Computed values

SrPdZn$_{4}$ (Pmma, #51) was studied in r2SCAN meta-GGA, where its resistivity times mean free path along worst axis equals 25.2 ×10⁻¹⁶ Ω m².

Within r2SCAN meta-GGA, SrCaAu$_{2}$Ge$_{2}$ (P$\bar{3}$m1, #164) is found to have a daylight through a 10 nm film of 34 %, a width of hyperbolic range of 0.00 eV and a mean interband ε2 from 800 to 2500 nm of 17.

Within TM, CaCoS$_{2}$ (Pmmn, #59) is found to have a density of states within about 0.4 eV of the Fermi level of 0.465 states/eV per atom.

Ti$_{2}$Al (P6$_{3}$/mmc, #194) was studied in r2SCAN meta-GGA, where its elastic constant C33 equals 245.0 GPa, its elastic constant C44 equals 76.65 GPa, its Poisson's ratio (Hill average) equals 0.243, its longitudinal speed of sound in a polycrystal equals 7.367 km/s, its transverse speed of sound in a polycrystal equals 4.292 km/s and its elastic Debye temperature equals 557.3 K.

SrRuIn$_{4}$ (Pmma, #51) was studied in r2SCAN meta-GGA, where its volume equals 24.4 Å³ per atom.

Within r²SCANh, K$_{8}$CaSc$_{6}$GeS$_{16}$ (P2/m, #10) is found to have an energy of formation of -1.86 eV per atom.

Within r2SCAN meta-GGA, Ag2CdF4 (Cmmm) is found to have a hole mass (along c) of 1.1 m_e, a hole mass (along a) of 1.2 m_e and a hole mass (along b) of 22 m_e.

Pd$_{5}$CuGe (C2/c, #15) was studied in r2SCAN meta-GGA, where its interband ε2 (3 eV) equals 10 and its interband ε2 (5 eV) equals 5.1.

Within r²SCAN with HSE06 band edges, Al$_\text{Si}$ in GeSi$_{2}$O$_{6}$ (C2/c, #15) (defect formation energy minimized over growth conditions) (remark: further charges may be stable) is found to have a formation energy with Fermi level at valence band top (charge 0) of 1.67 eV and a formation energy with Fermi level at valence band top (charge -1) of 4.10 eV.

Within r2SCAN meta-GGA, a (10$\bar{1}$1)-oriented AlB2-type TiB$_{2}$ surface (top layer B, then Ti) is found to have a tensile surface stress averaged over directions of 2.4 N/m.

Sc2Pt9Sb (P4/mmm) was studied in r2SCAN meta-GGA, where its interband ε2 (0.5 eV) equals 25, its interband ε2 (0.75 eV) equals 39, its interband ε2 (1 eV) equals 39, its interband ε2 (1.25 eV) equals 33, its interband ε2 (1.5 eV) equals 32 and its interband ε2 (2 eV) equals 29.

Ba$_{7}$Ag(BO$_{3}$)$_{6}$ (P$\bar{1}$, #2) was studied in r²SCAN shifted to the HSE06 gap, where its calculated onset above band gap equals 0.01 eV, its onset of direct absorption at 10 per μm equals 0.41 eV, its direct absorption at 589 nm equals 16 per μm and its efficiency of an ideal solar cell 0.5 μm thick by direct absorption equals 7.7 %.